DFT results

According to DFT-PBEsol, Pd2AuCuSn4 (space group P-3m1) has a unit-cell volume (Z = 1) of 159.6 Å³ and a volume per atom of 19.95 Å³.